r²SCAN run on CoVB (Cmcm, No. 63) finished: average net Bader charge per V atom = 1.21 e, average net Bader charge per Co atom = -0.28 e, average net Bader charge per B atom = -0.93 e
r²SCAN run on CaInSn (P21/c) finished: average net Bader charge per Ca atom = 1.37 e, average net Bader charge per In atom = -0.35 e, average net Bader charge per Sn atom = -1.02 e
r²SCAN run on Ag2RhLa6C (P21/c, No. 14) finished: average net Bader charge per La atom = 1.20 e, average net Bader charge per Rh atom = -1.74 e, average net Bader charge per Ag atom = -1.71 e, average net Bader charge per C atom = -2.03 e
r²SCAN run on Au6CuSr2Si (R-3m, No. 166) finished: average net Bader charge per Sr atom = 1.51 e, average net Bader charge per Cu atom = 0.22 e, average net Bader charge per Au atom = -0.76 e, average net Bader charge per Si atom = 1.32 e